DFT results

| Crystal | Space group | Functional | Remark | Total spin moment [μB per formula unit] |
|---|---|---|---|---|
| Co2Sb3As | P-1, triclinic | r2SCAN | - | 0.00 |
| ScAgIn2 | P4/mmm, tetragonal | PBEsol | - | 0.00 |
| La2SnTe | P4/mmm, tetragonal | r2SCAN | - | 0.00 |
| CoMnCrO4 | P4122, tetragonal | r2SCAN+U | - | 0.00 |
| Cd3TeO5 | P3121, trigonal | r2SCAN+rVV10 | - | 0.00 |
| Sr4PI5 | C2/m, monoclinic | r2SCAN+rVV10 | - | 0.00 |
| Sr2CuSi3 | Fmmm | r2SCAN | - | 0.00 |
| CsTi2Ta2Ru7Sb6 | I-4m2 | optB86b-vdW | - | 0.00 |
| La3HfSb5 | P63/mcm, hexagonal | r2SCAN+rVV10 | - | 0.00 |
| NaLaMg7As6 | R3 | r2SCAN | - | 0.00 |
| SrZnH4 | I41/a, tetragonal | r2SCAN | - | 0.00 |
| SrMg2Ga2N4 | C2/m, monoclinic | r2SCAN | - | 0.00 |
| TaNb4C5 | I4/m | r2SCAN | - | 0.00 |
| Mo9O25 | Pc, monoclinic | r2SCAN+U | - | 0.00 |
| CoOF (cobalt oxyfluoride) | P42/m, tetragonal | r2SCAN+U | - | 0.00 |
| SiHF3 (trifluorosilane) | Cmc21, orthorhombic | r2SCAN+D4 | - | 0.00 |
| BaFeO3 | P63/mmc, hexagonal | r2SCAN+U | - | 0.00 |
| CoBeP | Pnma, orthorhombic | r2SCAN | - | 0.00 |
| Ba4ZrTi3O12 | I4mm | r2SCAN | - | 0.00 |
| ZnCrSe2 | I-42d | r2SCAN | - | 4.0 |
| La3VO7 | Cmcm, orthorhombic | PBE+U | - | 0.00 |
| Ba2TaRuO6 | P4/mmm, tetragonal | r2SCAN | another spin order may be lower | 1.09 |
| ZnIn15O24 | R-3, rhombohedral | r2SCAN | the magnetic order is undecided | 1.00 |
| Y3MnAl3Ge2 | P-62m, hexagonal | r2SCAN | not the ground state | 2.40 |
| MgSn4O2(BO3)2 | P-4 | r2SCAN | - | 0.00 |
| CoFe | R-3m, rhombohedral | PBEsol | - | 4.10 |
| Y12Al3O5 | Ia-3d, cubic | r2SCAN | the magnetic order is undecided | 2.4 |
| CsLi2Sb | Cmcm, orthorhombic | r2SCAN+rVV10 | - | 0.00 |
| Fe4PtNi3 | I4/mmm, tetragonal | PBEsol | another spin order may be lower | 12.78 |
| Ti5Ge4 | Pnma | r2SCAN | - | 0.00 |
| Ca3AlO | Pm-3m, cubic | r2SCAN | the magnetic order is undecided | 0.51 |
| Pt2NiGa | I4/mmm, tetragonal | optB88-vdW | - | 0.35 |